formula	symmetry	case	functional	result
HfPt₃B (hafnium platinum boride)	Pm3̄m	-	DFT (PBEsol)	lowest Γ-point phonon frequency excluding acoustic modes (imaginary reported as negative) -112.3 1/cm
AuZnIn	F-43m	-	HSE06 hybrid DFT	lowest Γ-point phonon frequency excluding acoustic modes (imaginary reported as negative) 113.8 1/cm
ordered Ba₀.₂₅Sr₀.₇₅S	P4/mmm	-	DFT (PBEsol)	lowest Γ-point phonon frequency excluding acoustic modes (imaginary reported as negative) 52.81 1/cm; mean high-frequency relative permittivity 4.891; n_∞ (orientational average) 2.212; Δn (n_e − n_o) -0.002
TiZrGe₂Si₂	F222	-	PET-MAD-S 1.6 (machine-learned potential)	lowest Γ-point phonon frequency excluding acoustic modes (imaginary reported as negative) 97.77 1/cm
HgZnSi2P4	I-4	-	DFT (PBEsol)	lowest Γ-point phonon frequency excluding acoustic modes (imaginary reported as negative) 65.61 1/cm; mean high-frequency relative permittivity 12.34; lattice thermal conductivity (κ_xx + κ_yy + κ_zz)/3 at 300 K 9.415 W/m·K; lattice thermal conductivity perpendicular to the c axis at 300 K 9.917 W/m·K; c-axis κ_lat at 300 K 8.410 W/m·K; average lattice thermal conductivity of the isotopically pure crystal at 300 K 9.624 W/m·K
InGa₃P₂As₂	R3m	strained +2.25% in shear between [0001] and [11̄00]	r2SCAN meta-GGA	lowest Γ-point phonon frequency excluding acoustic modes (imaginary reported as negative) 43.81 1/cm
In₂Ga₂PSb₃	P3m1	uniaxially strained by -0.8% along [0001]	r2SCAN meta-GGA	lowest Γ-point phonon frequency excluding acoustic modes (imaginary reported as negative) 28.18 1/cm
gamma-FeSi₂	-	biaxial ε_∥ = +1.2%, (001) plane	DFT-LDA	lowest Γ-point phonon frequency excluding acoustic modes (imaginary reported as negative) 310.2 1/cm
intermetallic VRuCo₂	P4/mmm	-	DFT-LDA	lowest Γ-point phonon frequency excluding acoustic modes (imaginary reported as negative) 176.8 1/cm
ZrSi₃CGe₃	Pmm2	-	MACE-MPA-0 (machine-learned potential)	lowest Γ-point phonon frequency excluding acoustic modes (imaginary reported as negative) 60.67 1/cm
TiPt₆Si₄ (titanium platinum silicide)	P6̄m2	-	r2SCAN meta-GGA	lowest Γ-point phonon frequency excluding acoustic modes (imaginary reported as negative) 32.52 1/cm
KNaAg₂C₄N₄	P2/m	at 2 gigapascals	HSE06 hybrid DFT	lowest Γ-point phonon frequency excluding acoustic modes (imaginary reported as negative) 30.93 1/cm